{"compound": "Al5Zn12La2", "space_group": "R-3m", "method": "DFT-r2SCAN", "intraband plasma frequency [eV]": 4.18, "Fermi-surface rms average of vF [×10⁵ m/s]": 5.74, "product of electrical resistivity ρ and carrier mean free path λ [×10⁻¹⁶ Ω m²]": 17.6, "minimum plasma energy ħω_p [eV]": 4.13, "largest principal value of ωp [eV]": 4.29, "resistivity–mean free path product along the best axis [×10⁻¹⁶ Ω m²]": 16.5}